DFT results

MACE-MPA-0+D3(BJ) (machine-learned potential) predicts that Li4PCl (R-3m) has a unit-cell volume (hexagonal axes) of 289.2 Å³ and a number of formula units Z of 3.

PET-OMat-S (machine-learned potential) predicts that TiAl₂ (Fm-3m, #225) has a unit-cell volume of 238.9 Å³, a number of formula units Z of 4 and a volume per atom of 19.91 Å³.

PET-OMat-S (machine-learned potential) gives TiNbO₄ (Cmmm, #65) a unit-cell volume of 138.0 Å³ and a number of formula units Z of 2.

GGA-PBE predicts that Sc₃SnB₄ (P-6m2, #187) has a unit-cell volume (Z = 1) of 105.3 Å³.

r2SCAN+rVV10 gives InSb (P4₂/mnm, #136) a unit-cell volume (Z = 4) of 293.0 Å³.

PET-OMat-S (machine-learned potential) predicts that AgMnInS₃ (P1, #1) has a unit-cell volume of 143.9 Å³, a number of atoms in the cell of 6 and a volume per atom of 23.98 Å³.

r2SCAN meta-GGA predicts that Zr₂SbP (P6₃/mmc, #194) has a unit-cell volume of 170.4 Å³, a number of formula units Z of 2 and a volume per atom of 21.30 Å³.

revPBE predicts that TaSiGe₂ (P-4m2, #115) has a unit-cell volume (4 atoms) of 97.81 Å³.

r2SCAN+rVV10 predicts that YHfNi₄Ga₂ (P-6m2, #187) has a unit-cell volume of 119.7 Å³ and a number of formula units Z of 1.

r2SCAN meta-GGA predicts that LuBi₃O₆ (Pc, #7) has a unit-cell volume of 311.6 Å³ and a number of formula units Z of 2.

WC predicts that Sr₂LaNbO₆ (R-3, #148) has a unit-cell volume (hexagonal axes, Z = 3) of 453.1 Å³ and a volume per atom of 15.10 Å³.

GGA-PBEsol gives Mn₂Co₂PdNi₃ (Pmm2, #25) a unit-cell volume of 90.04 Å³ and a number of atoms in the cell of 8.

GGA-PBEsol gives CSi₉ (I-4, #82) a unit-cell volume of 351.5 Å³, a number of atoms in the cell of 20 and a volume per atom of 17.58 Å³.

r2SCAN+rVV10 predicts that RaSrAt₄ (Pm, #6) has a unit-cell volume (Z = 1) of 298.4 Å³.

PET-MAD-S 1.6 (machine-learned potential) predicts that chalcopyrite CuGaTe₂ has a unit-cell volume (Z = 4) of 438.8 Å³.

r2SCAN+rVV10 predicts that RbKBeI₄ (P2₁/m, #11) has a unit-cell volume of 542.9 Å³, a number of formula units Z of 2 and a volume per atom of 38.78 Å³.

SCAN gives L10 PtFe (remark: not the ground state) a unit-cell volume (Z = 1) of 27.14 Å³.

r2SCAN+U gives KFeIrO₆ (C2, #5) a unit-cell volume of 268.4 Å³, a number of formula units Z of 2 and a volume per atom of 14.91 Å³.

GGA-PBE gives ZrHgCd₂ (Cmcm, #63) a unit-cell volume of 343.2 Å³ and a number of formula units Z of 4.

GGA-PBE gives TiZr₃O₈ (Pmm2, #25) a unit-cell volume of 135.5 Å³, a number of formula units Z of 1 and a volume per atom of 11.30 Å³.

r2SCAN meta-GGA predicts that ZnGaAlSeTe₃ (P1, #1) has a unit-cell volume of 205.0 Å³, a number of atoms in the cell of 7 and a volume per atom of 29.28 Å³.

r2SCAN meta-GGA gives HfTi₂Sn (Cmcm, #63) a unit-cell volume of 308.3 Å³ and a number of formula units Z of 4.

PET-OMat-S (machine-learned potential) gives Fe₃AlH (Pm-3m, #221) a unit-cell volume (Z = 1) of 49.83 Å³.

BLYP gives CaCuO2 (P4/mmm) a unit-cell volume of 50.55 Å³ and a number of atoms in the cell of 4.